At the HSE06 hybrid DFT level, ordered Hf0.5Zr1.5Pt2GaBi (space group C2, No. 5) shows a cell volume V of 506.5 Å³ and a number of atoms in the cell of 24.
According to rev-vdW-DF2, gold(III) chloride (space group P2_1/c, No. 14) has a conventional cell volume (16 atoms) of 414.6 Å³.
At the GGA-PBEsol level, LiAgMgTe2 (space group C2/m) shows a unit cell volume (10 atoms) of 277.4 Å³.
According to r2SCAN meta-GGA, Sr3NbO6 (space group P21/c) has a volume of the unit cell of 304.8 Å³ and a number of atoms in the cell of 20.
According to PW91, CsLaTi2S6 (space group P-6m2, No. 187) has a unit cell volume of 226.6 Å³ and a number of atoms in the cell of 10.
According to GGA-PBEsol, Sc2Co3Si (space group P6_3/mmc, No. 194) has a unit cell volume (Z = 2) of 156.9 Å³.
At the GGA-PBEsol level, HfZrSn2As2 (space group P4mm, No. 99) shows a cell volume V of 125.9 Å³, a number of formula units Z of 1 and a volume per atom of 20.99 Å³.
At the r2SCAN meta-GGA level, CrAl14 (space group P42/mnm) shows a unit cell volume of 476.7 Å³ and a number of formula units Z of 2.
At the GGA-PBEsol level, Ba2NiZn3Si2 (space group P3m1) shows a cell volume V (Z = 1) of 175.1 Å³.
At the GGA-PBEsol level, Sc6P3TeSe2 (space group C2/m, No. 12) shows a unit cell volume (Z = 2) of 471.7 Å³.
At the r2SCAN meta-GGA level, Y2PtZn5 (space group Cmcm, No. 63) shows a volume of the unit cell of 588.5 Å³, a number of formula units Z of 4 and a volume per atom of 18.39 Å³.
At the r2SCAN meta-GGA level, Ta5CN4 (space group P-6m2, No. 187) shows a volume of the unit cell of 109.0 Å³, a number of formula units Z of 1 and a volume per atom of 10.90 Å³.